First-principles data

Crystal & Space group & Method & Result \\
\hline
Sr2Ca2Mn9O17 & C2 & PBE+U & unit cell volume (Z = 2) 766.2 Å³; volume per atom 12.77 Å³ \\
AgCu$_2$In & P$\bar{6}$m2 & rev-vdW-DF2 & unit cell volume (Z = 1) 73.30 Å³ \\
SiC & R$\bar{3}$m & r²SCAN & unit cell volume (hexagonal axes, Z = 6) 131.3 Å³ \\
Zr3Nb2Bi3 & P63/mcm & r²SCAN & unit cell volume 361.8 Å³; number of formula units Z 2 \\
Ga$_4$NPAs$_2$ & P$\bar{4}$m2 & SOGGA11 & unit cell volume (Z = 1) 150.8 Å³; volume per atom 18.85 Å³ \\
Zr$_2$Si & I4/mcm & SevenNet-l3i5 (machine-learned potential) & unit cell volume (12 atoms) 234.1 Å³ \\
CrTiO$_4$ & P2$_1$/c & r²SCAN & unit cell volume 118.8 Å³; number of formula units Z 2; volume per atom 9.900 Å³ \\
Na$_5$P$_3$O$_{10}$·6H$_2$O & P$\bar{1}$ & r²SCAN & unit cell volume 747.4 Å³; number of atoms in the cell 72 \\
Zn$_3$CdAl$_2$P$_2$N$_8$ & P1 & GGA-PBEsol & unit cell volume 172.2 Å³; number of formula units Z 1 \\
PdNi2 & P-3m1 & GGA-PBEsol & unit cell volume (Z = 1) 35.99 Å³; volume per atom 12.00 Å³ \\
BaAlGeH & P3m1 & GGA-PBEsol & unit cell volume (4 atoms) 82.57 Å³ \\
LaP3O9 & C2221 & r²SCAN & unit cell volume (Z = 4) 729.0 Å³ \\
RuPdPt$_6$ & P4/mmm & r²SCAN & unit cell volume (8 atoms) 120.7 Å³ \\
RbHgBr$_3$ & Pm$\bar{3}$m & PET-OMAD-S (machine-learned potential) & unit cell volume (5 atoms) 167.2 Å³ \\
ScAg$_8$ & I4/mmm & r2SCAN+SOC & unit cell volume (Z = 2) 318.3 Å³ \\
Zr$_4$TiIn$_5$ & P4/mmm & r²SCAN & unit cell volume 213.7 Å³; number of atoms in the cell 10 \\